crystal, symmetry, theory, result
AuAg3CsRbAs2, Cm, r2SCAN+SOC, unit-cell volume (Z = 2) 541.4 Å³
Sc4GeSe3, Fmmm, r²SCAN, unit-cell volume 660.2 Å³; number of formula units Z 4
Ba4InGa5Si2, Imm2, PET-OMat-S (machine-learned potential), unit-cell volume 705.3 Å³; number of formula units Z 2
Nb2Te4O13, P21/c, r2SCAN+D4, unit-cell volume (Z = 4) 1173 Å³; volume per atom 15.43 Å³
CoSb6Se2, P-62m, PET-OMat-S (machine-learned potential), unit-cell volume 224.0 Å³; number of formula units Z 1
PtTiSi, F-43m, GGA-PBE, unit-cell volume 205.3 Å³; number of formula units Z 4; volume per atom 17.11 Å³
In3K2Br8, C2/m, r2SCAN+rVV10, unit-cell volume (26 atoms) 841.9 Å³
ZnAlSbTe, R3m, r2SCAN+rVV10, unit-cell volume (hexagonal axes) 688.8 Å³; number of atoms in the cell 24; volume per atom 28.70 Å³
YIn3Sb2S6, Cm, HSE06, unit-cell volume (Z = 2) 652.7 Å³
WCo3CuAl3, P4mm, MACE-MPA-0 (machine-learned potential), unit-cell volume 101.7 Å³; number of atoms in the cell 8
Ca8Pd3Pt2, Cmmm, r²SCAN, unit-cell volume 678.3 Å³; number of formula units Z 2
Al4Sb3P, P-43m, GGA-PBEsol, unit-cell volume 213.5 Å³; number of formula units Z 1
AlMgBO4, I-4, r²SCAN, unit-cell volume (Z = 2) 141.8 Å³
Ga2AlAs3, I-4m2, GGA-PBEsol, unit-cell volume (Z = 2) 277.6 Å³
Al2CuAg2, I4/mmm, SevenNet-0 (machine-learned potential), unit-cell volume 158.1 Å³; number of atoms in the cell 10; volume per atom 15.81 Å³
PdTeSe4, P2/m, HSE06, unit-cell volume (Z = 1) 141.5 Å³